Computed values

Calculations on a (0 1 0) slab of monoclinic barium superoxide (P2_1/c, #14) (terminated by O over O and Ba) with DFT-r2SCAN yield a surface energy σ of 0.26 J m⁻².

With DFT-PBEsol, we obtain for orthorhombic sodium indium phosphide (Na3InP2) (Ibam, #72) (-3% biaxial strain in the (001) plane, other dimensions held) (remark: without LO-TO splitting) a highest optical phonon frequency at Γ of 299 cm^-1.

Calculations on tetragonal beryllium magnesium telluride (Be4MgTe5) (I-4m2, #119) with WC (remark: doubtful: it includes the strain energy of another functional's geometry) yield a formation energy of -0.42 eV atom⁻¹.

With r²SCAN+rVV10, we obtain for rhombohedral Na3CeSb3Se8 (R-3m, #166) a V/N of 27.1 Å³ per atom.